DFT results

## tetragonal LaNi2S4 (I41/a, #88)
rMS-RPBEl results
remark: another spin order may be lower
total spin moment per formula unit: 1.00 μB

## monoclinic CsBa(CO3)2 (C2/c, #15)
r2SCAN results
magnetic moment: 1.0 μB per formula unit

## Zn2MnPd2O8 (C2/m)
r²SCAN+rVV10 results
total spin moment per formula unit: 0.00 μB

## tetragonal Ac2FeAlO6 (P4/nbm, #125)
r²SCAN+U results
total magnetic moment per formula unit: 0.00 μB

## tetragonal Cr5B3 (I4/mcm, #140)
HSEsol results
magnetic moment: 2.92 μB/formula unit

## monoclinic ScMoGaGe3 (C2, #5)
r2SCAN results
magnetic moment: 0.00 μB/formula unit

## monoclinic CuAs2O6 (C2/m, #12)
r²SCAN+U results
magnetic moment per formula unit: 0.00 μB

## orthorhombic CaPtN (Amm2, #38)
r²SCAN+rVV10 results
magnetic moment per formula unit: 0.00 μB

## monoclinic Tl3Mn2CrS6 (C2/m, #12)
r2SCAN results
total magnetic moment: 11.00 μB/formula unit

## monoclinic ZnGaSi2P4 (C2, #5)
r²SCAN+rVV10 results
total magnetization: 0.00 μB per formula unit

## orthorhombic Fe2Ni3 (Immm, #71)
LDA results
remark: another spin order may be lower
magnetic moment: 7.06 μB/formula unit

## monoclinic CdFeMo2O8 (P2, #3)
r²SCAN+U results
magnetic moment: 0.00 μB/formula unit

## cubic ErTl3 (Pm-3m, #221)
r2SCAN results
remark: 4f moments left out
magnetic moment: 0.00 μB/formula unit

## tetragonal FeCo4ZnGa2 (P4/mmm, #123)
PBEsol results
remark: another spin order may be lower
net magnetic moment per f.u.: 4.73 Bohr magnetons

## orthorhombic ZnGa2SiS6 (Pnc2, #30)
r²SCAN+rVV10 results
total spin moment: 0.00 μB/formula unit

## monoclinic Mg2GeSiN4 (Pc, #7)
r²SCAN+rVV10 results
total spin moment: 0.00 μB/formula unit